Simulation summary

HfS3 (space group P21/m) was studied in G₀W₀@r²SCAN (with r²SCAN's spin-orbit coupling added), where its computed direct bandgap Eg,dir (G0W0 with SOC) equals 2.38 eV and its smallest vertical gap minus band gap by single-shot GW including spin-orbit effects equals 0.03 eV.

Within G₀W₀@r²SCAN, SiC (space group Pbca) is found to have a computed direct bandgap Eg,dir (G0W0 with SOC) of 4.25 eV and a smallest vertical gap minus band gap by single-shot GW including spin-orbit effects of 0.39 eV.